Calculated properties

At the r2SCAN meta-GGA level, tetragonal manganese disilicide [P4/mmm, No. 123] shows a cell volume (3 atoms) of 38.37 Å³.

According to DFT (PBEsol), PdTe [Fm-3m] has a unit cell volume of 167.0 Å³, a number of atoms in the cell of 8 and a volume per atom of 20.87 Å³.

At the DFT (PBE) level, TaMoN [R3m] shows a unit-cell volume (hexagonal axes, 9 atoms) of 115.5 Å³.

At the DFT-LDA level, rhombohedral Ag3As2K3 [R-3m, No. 166] shows a unit-cell volume (hexagonal axes, 24 atoms) of 607.1 Å³ and a volume per atom of 25.30 Å³.

At the r2SCAN meta-GGA level, cubic AgCr4MgSe8 [F-43m, No. 216] shows a volume of the conventional unit cell (56 atoms) of 1225 Å³ and a volume per atom of 21.88 Å³.

According to DFT (PBEsol), rhombohedral Al2Co3 [R-3m, No. 166] has a unit cell volume (hexagonal axes) of 370.7 Å³ and a number of formula units Z of 6.

At the r2SCAN+rVV10 level, tetragonal AlNd5Te4 [I4/m, No. 87] shows a unit-cell volume of 631.0 Å³ and a number of formula units Z of 2.

According to optB86b-vdW, tetragonal CHf2N [P4/mmm, No. 123] has a conventional cell volume (Z = 1) of 47.82 Å³.

At the PET-OMat-S (machine-learned potential) level, monoclinic AsB2In2P3 [Pm, No. 6] shows a unit cell volume of 148.8 Å³, a number of formula units Z of 1 and a volume per atom of 18.60 Å³.

At the DFT (PBEsol) level, tetragonal HgLiNaTe2 [I-4m2, No. 119] shows a unit-cell volume (Z = 2) of 281.9 Å³.

According to DFT (PBEsol), monoclinic silicon pyrophosphate [P21/c, No. 14] has a volume of the conventional unit cell of 189.6 Å³ and a number of atoms in the cell of 20.

At the HSE06+D3 level, monoclinic At4MgSn [C2/m, No. 12] shows a volume of the conventional unit cell (12 atoms) of 498.5 Å³.

At the LAK level, trigonal GaGeHSr [P3m1, No. 156] shows a cell volume V of 80.40 Å³ and a number of atoms in the cell of 4.

At the DFT-LDA level, tetragonal AuTa [P4/mmm, No. 123] shows a cell volume V of 33.19 Å³ and a number of atoms in the cell of 2.

According to SevenNet-l3i5 (machine-learned potential), rhombohedral AlGaN2 [R-3m, No. 166] has a conventional cell volume (hexagonal axes) of 109.0 Å³, a number of formula units Z of 3 and a volume per atom of 9.086 Å³.

According to r2SCAN meta-GGA, hexagonal boron sulfide [P63/mcm, No. 193] has a volume of the conventional unit cell of 193.7 Å³, a number of formula units Z of 2 and a volume per atom of 19.37 Å³.

According to AM05, monoclinic LuO6Sr2W [C2/m, No. 12] has a cell volume V of 271.3 Å³ and a number of formula units Z of 2.

At the HSE06 hybrid DFT level, orthorhombic potassium uranate [Cmmm, No. 65] shows a unit cell volume of 300.1 Å³, a number of atoms in the cell of 14 and a volume per atom of 21.44 Å³.

At the r2SCAN meta-GGA level, C15 LaOs2 shows a volume of the unit cell (24 atoms) of 460.6 Å³.

According to PET-OMat-S (machine-learned potential), cubic Cd3Sb2 [Pn-3m, No. 224] has a unit cell volume (Z = 2) of 322.8 Å³.

According to r2SCAN meta-GGA, orthorhombic Au5Pm3 [Cmcm, No. 63] has a cell volume V of 747.8 Å³ and a number of formula units Z of 4.

At the DFT (PBEsol) level, cubic AlMgRh2 [Fm-3m, No. 225] shows a volume of the unit cell of 219.2 Å³, a number of atoms in the cell of 16 and a volume per atom of 13.70 Å³.

At the DFT (PBE) level, C54 titanium disilicide shows a unit cell volume of 340.0 Å³ and a number of formula units Z of 8.

According to DFT (PBEsol), tetragonal Nb2Rh2SbTl [I-42d, No. 122] has a cell volume V (24 atoms) of 464.4 Å³.